With r2SCAN, we obtain for MnFe14Co (Cmmm) a μ_Mn of 3.37 μB and a μ_Co of 1.95 μB.
Calculations on La$_2$CoLiC (P4/mmm) with PBEsol yield a formation energy from the elements of -0.12 eV per atom.
Calculations on Cu2AuGa (Pmmn) with r2SCAN yield an atomic volume of 13.8 Å3/atom.
With r2SCAN+rVV10, we obtain for C20H14ClNO3 (P-1) a principal EFG component V$_{zz}$ at the N site of -7.53 ×10²¹ V/m², a nitrogen electric field gradient (EFG) asymmetry parameter of 0.24, an absolute value of the nuclear quadrupole coupling constant of nitrogen of 3.72 MHz, a highest zero-field quadrupole resonance frequency of the N nuclei of 3.01 MHz, a principal EFG component V$_{zz}$ at the Cl site of 34.6 ×10²¹ V/m² and a chlorine electric field gradient (EFG) asymmetry parameter of 0.12.
With HSE06 with spin–orbit coupling, we obtain for free carriers (electrons) in PtSiS (Pca2$_1$) a S at carrier concentration 1e+18 cm⁻³ and T = 600 K of -533 μV K⁻¹, a S at carrier concentration 1e+19 cm⁻³ and T = 600 K of -339 μV K⁻¹, a S at carrier concentration 1e+20 cm⁻³ and T = 600 K of -165 μV K⁻¹ and a S at carrier concentration 1e+21 cm⁻³ and T = 600 K of -63 μV K⁻¹.
With r2SCAN, we obtain for LaPtAlN (P4/nmm) a dip position in the reflection spectrum of 570 nm and a reflectivity at the dip wavelength of 23 %.
Calculations on CaFePoO$_6$ (P-31c) with r2SCAN+U yield a mean Bader effective charge Q$_B$ of Ca of 1.68 e, a mean Bader effective charge Q$_B$ of Fe of 1.98 e, a mean Bader effective charge Q$_B$ of Po of 2.99 e and a mean Bader effective charge Q$_B$ of O of -1.11 e.
With evGW0@r2SCAN, we obtain for ordered AlP$_{0.5}$As$_{0.25}$Sb$_{0.25}$ (I-4) a calculated energy band gap of 2.04 eV.
With r2SCAN+U, we obtain for a (110)-oriented surface of CuVO$_3$ (C2/c) (on: cation) a ΔE$_{ads}$(CO) at a metal/metalloid cation site of -0.99 eV, a ΔE$_{ads}$(H$_2$O) at a metal/metalloid cation site of -0.73 eV and a CO adsorption energy minus H$_2$O adsorption energy on a metal/metalloid cation of -0.26 eV.
With r2SCAN+rVV10, we obtain for ordered Cd$_{0.75}$Zn$_{0.25}$Se (P-43m) a lattice thermal conductivity along the a axis at 300 K from the Boltzmann transport equation with r2SCAN of 4.99 W/(m K), a lattice thermal conductivity along the b axis at 300 K (BTE, r2SCAN) of 4.99 W/(m K), a lattice thermal conductivity along the c axis at 300 K (BTE, r2SCAN) of 4.99 W/(m K), a MFP below which phonons contribute 50% of κ$_{lat}$ at 300 K (r²SCAN, BTE) of 104.6 nm, a mean κ$_{lat}$ at 300 K with no phonon–isotope scattering (r2SCAN phonon BTE) of 5.06 W/(m K) and a four-phonon scattering fraction for heat-carrying modes at 300 K from the Boltzmann transport equation with r2SCAN of 28.0 %.
With G0W0+BSE, we obtain for RbMgAgTe$_2$ (I-4m2) (-0.5% uniaxial strain along [001]) an index of refraction n at a wavelength of 589 nm accounting for electron-hole attraction of 2.662.
With r2SCAN, we obtain for orthorhombic dicalcium silicide (at 300 K) a median mean free path of heat-carrying phonons of 13 nm, a median group velocity of heat-carrying phonons of 2.7 km s⁻¹ and a median relaxation time τ of the heat carriers of 4.2 ps.